DFT results

| formula | space group | system | lab value | method | remark | formation energy [eV/atom] |
|---|---|---|---|---|---|---|
| CaGeAs2O8 | C2/m | - | - | revTPSS | doubtful: it includes the strain energy of another functional's geometry | -1.68 |
| ZnNiPt2O6 | Cmmm | - | - | r²SCAN+U | - | -1.00 |
| manganese gallium carbide (Mn2GaC) | R-3m | - | - | DFT (r2SCAN) | - | -0.14 |
| scandium aluminum telluride (Sc6AlTe2) | P-62m | - | - | DFT (r2SCAN) | - | -0.72 |
| Y-Zn-Al compound Y3ZnAl3 | C2/m | - | - | DFT (r2SCAN) | - | -0.49 |
| Hf2Pd2Ni2ZnGa | P-4m2 | (2+2) SL | - | DFT (PBEsol) | - | -0.59 |
| Tb5Ge3B | P63/mcm | - | - | DFT (r2SCAN) | - | -0.75 |
| Lu3Se2S | Immm | - | - | DFT (PBEsol) | - | -1.72 |
| In4As3Te | I-42m | - | - | r²SCAN+rVV10 | - | -0.27 |
| lead indium oxide (PbIn2O5) | Pnma | - | - | DFT (r2SCAN) | - | -1.43 |
| chalcopyrite cadmium germanium diphosphide | - | - | formation enthalpy -97.2 kJ/mol | DFT-LDA | - | -0.09 |
| Ca3CdFe12Ti16O48 | R3 | - | - | r²SCAN+U | - | -2.72 |
| Y2RuAl3 | R-3m | - | - | DFT (r2SCAN) | - | -0.61 |
| Ti4SiBi2 | I4/mcm | - | - | DFT (r2SCAN) | - | -0.51 |
| CeWO4Cl | Pc | - | - | PBE0 | - | -2.72 |
| Ge2LaNbO6 | R3 | - | - | vdW-DF2 | doubtful: it relaxed to a cell whose proportions differ from the given one's by over 8% | -2.55 |